Simulation summary

Compound; Space group; Method; Remark; Total magnetic moment per formula unit [Bohr magnetons]
rhombohedral InAu₂LaO₄; #146; r²SCAN; -; 0.00
tetragonal PdF₂; -; r²SCAN; -; 0.00
Bi25GaO39; P1; HSE06; -; 0.00
GdCoSi; P4/nmm; r²SCAN; other calculations of this phase find no net moment; 7.55
YUSe5; P42mc; r²SCAN; -; 1.80
Ca2PtHgAs2; Pmmn; r2SCAN+rVV10; -; 0.00
rhombohedral BiGaFe₃; #166; r²SCAN; another spin order may be lower; 7.16
monoclinic RuNa₃O₄; #12; r²SCAN; -; 0.00
orthorhombic VWO₄; #65; PBEsol; not the ground state; 1.62
sigma-phase PtNb₂; -; r²SCAN; -; 0.00